Simulation summary

crystal & symmetry & method & calculated QP gap E$_{g}$ (G₀W₀, no e–h interaction) [eV] \\
\hline
LiLa$_{2}$SbO$_{6}$ & P2$_{1}$/c & G₀W₀@r²SCAN, before the exciton & 6.98 \\
Sr$_{2}$AlO$_{3}$F & P4/nmm & G₀W₀@r²SCAN, before the exciton & 6.20 \\
monoclinic AlNbO$_{4}$ & - & G₀W₀@r²SCAN, before the exciton & 5.93 \\